Simulation summary

amorphous C51Si31H18 at 2.512 g/cm³ / r2SCAN+rVV10 (remark: a learned potential made the glass) / pressure -1.1 GPa
amorphous C50H50 at 2.273 g/cm³ / r2SCAN+rVV10 (remark: a learned potential made the glass; the glass is under strong stress) / pressure 31.5 GPa
glassy Si₄₅C₂₂H₂₂N₁₁ (ρ = 2.372 g/cm³) / r2SCAN+rVV10 (remark: a learned potential made the glass) / pressure -2.3 GPa
amorphous Si49H24N15C12 at 2.322 g/cm³ / r2SCAN+rVV10 (remark: a learned potential made the glass) / pressure 0.0 GPa